We ran r²SCAN on ZnCd2S3 in Cmc21 and found that its lowest zone-center optical phonon frequency (negative if imaginary) is 48.30 cm^-1, its average ε∞ is 5.423 and its static refractive index n(0) averaged over directions is 2.329.
When W2V3 in R-3m is calculated with SevenNet-l3i5 (machine-learned potential), the lowest zone-center optical phonon frequency (negative if imaginary) is 105.7 cm^-1.
We ran PBEsol on HfZrN2 in Pmmn and found that its lowest zone-center optical phonon frequency (negative if imaginary) is 119.8 cm^-1, its dimensionless electron–phonon coupling λel-ph is 0.673 and its electronic mean free path at T = 300 K is 6.032 nm.
When Ga3ZnIr4 in P4/mmm is calculated with PET-MAD-S 1.6 (machine-learned potential), the lowest zone-center optical phonon frequency (negative if imaginary) is 86.66 cm^-1.
We ran PBEsol on Al4ZnSb4S in R3m ([0001], [1-100] shear strain component = +2.25%) and found that its lowest zone-center optical phonon frequency (negative if imaginary) is 36.11 cm^-1.
When Al2SSe2 in Cc ((010)-plane biaxial strain: +2%, cell clamped out of plane) is calculated with r²SCAN, the lowest zone-center optical phonon frequency (negative if imaginary) is 72.79 cm^-1, the average ε∞ is 4.864 and the static refractive index n(0) averaged over directions is 2.205.
We ran PET-OMAD-S (machine-learned potential) on LiBSiS4 in I-4 and found that its lowest zone-center optical phonon frequency (negative if imaginary) is 112.3 cm^-1, its average κL at 300 K is 7.532 W/m·K, its κL (⊥ c, 300 K) is 7.450 W/m·K, its κL,c(300 K) is 7.695 W/m·K and its mean κ_lat of the monoisotopic crystal at T = 300 K is 7.600 W/m·K.
When HfZrSnSe6 in R3 is calculated with r2SCAN+rVV10, the lowest zone-center optical phonon frequency (negative if imaginary) is 46.28 cm^-1.
We ran r²SCAN on TiCu2Se3 in C2/m and found that its lowest zone-center optical phonon frequency (negative if imaginary) is 48.70 cm^-1, its average κL at 300 K is 2.322 W/m·K and its mean κ_lat of the monoisotopic crystal at T = 300 K is 2.332 W/m·K.
When SnTi2 in I4/mmm (using the Hf2Sn cell parameters) is calculated with HSE06, the lowest zone-center optical phonon frequency (negative if imaginary) is 120.1 cm^-1.
We ran vdW-DF-cx on InSiTe3 in P-31m and found that its lowest zone-center optical phonon frequency (negative if imaginary) is 15.44 cm^-1.
When stannite CdCu2GeS4 is calculated with r²SCAN, the lowest zone-center optical phonon frequency (negative if imaginary) is 60.70 cm^-1, the average κL at 300 K is 5.257 W/m·K, the κL (⊥ c, 300 K) is 5.578 W/m·K, the κL,c(300 K) is 4.615 W/m·K and the mean κ_lat of the monoisotopic crystal at T = 300 K is 5.344 W/m·K.